With DFT (PBE), we obtain for tungsten carbide (P63mc, #186) a volume of the conventional unit cell of 50.82 Å³ and a number of atoms in the cell of 4.